{"compound": "Zr5Ge3B", "space_group": "P6_3/mcm", "method": "a learned potential, quasi-harmonic to first order, at constant pressure, on a structure that the potential relaxed and DFT didn't", "heat capacity at constant pressure at 300 K by a learned potential [J/(mol K)]": 205.2}
{"compound": "Ba2AgAuPb6", "space_group": "Amm2", "system": "element: Ba", "method": "a learned potential, harmonic, on a structure that the potential relaxed and DFT didn't", "ratio of the lowest phonon gap's upper edge to its lower (1 if there is no gap) by a learned potential": 1.12, "zero-point energy by a learned potential [meV per atom]": 13.2, "vibrational entropy at 298 K by a learned potential [J/(mol K)]": 553, "mean frequency of Ba's vibrations by a learned potential [cm⁻¹]": 58, "root-mean-square displacement of Ba along one axis at 298 K by a learned potential [Å]": 0.155}